Simulation summary

[r2SCAN + SOC] InGa3Sb4 [#215], mobile holes (h⁺) (remark: The undoped crystal's own electrons and holes change the coefficient by 10 μV/K or more up to 10¹⁹ per cm³ at 300 K, up to 10¹⁹ at 600 K and up to 10¹⁹ at 900 K, and the second set's often at heavier doping and lower temperature too. Those values, of which some even have their sign reversed, hang on the gap, and on giving electrons and holes the same relaxation time. r2SCAN can close a real gap): Seebeck coefficient at 300 K (doping 1e+18 per cm³) = 56 μV/K, Seebeck coefficient at 300 K (doping 1e+19 per cm³) = 189 μV/K, Seebeck coefficient at 300 K (doping 1e+20 per cm³) = 68 μV/K
[HSE06] BaRhSO6 [#149], applied [0001]–[11-20] shear of +2.25%: net magnetic moment = 0.1 μB per atom
[r2SCAN shifted to the HSE06 gap] SrB2S4 [#148]: refractive index at 589 nm (across c) = 2.33, refractive index at 589 nm (along c) = 1.89
[r2SCAN] EuAgTiO4 [Pbcm]: mean Bader basin volume (Ag) = 18.5 Å³, mean Bader basin volume (Eu) = 14.7 Å³, mean Bader basin volume (Ti) = 7.0 Å³, mean Bader basin volume (O) = 12.4 Å³